| Crystal | Space group | Theory | Remark | Result |
|---|---|---|---|---|
| I4/mmm MoSi2(001) on Aea2 Si2CN4(100) | - | r²SCAN+rVV10 | this method failed a lab check: work of separation | work of separation 1.66 J/m² |
| tetragonal La<sub>5</sub>Ge<sub>2</sub>Bi | No. 140 | r²SCAN | - | electrons per atom (filled shells, Ge 4p) 2.9; band centre from the Fermi level (filled shells, Ge 4p) -1.70 eV; electrons per atom (filled shells, Bi 6s) 1.6; band centre from the Fermi level (filled shells, Bi 6s) -10.88 eV; electrons per atom (filled shells, Bi 6p) 3.7; band centre from the Fermi level (filled shells, Bi 6p) -2.48 eV |
| orthorhombic Ca<sub>3</sub>ScSe<sub>4</sub> | No. 65 | r²SCAN | - | formation energy -2.2 eV/atom |
| rhombohedral InGeO<sub>2</sub> | No. 160 | r²SCAN with the coupling to phonons | - | Sommerfeld coefficient γ in r2SCAN, with any correction for spin-orbit coupling 3.42 mJ/(mol K²) |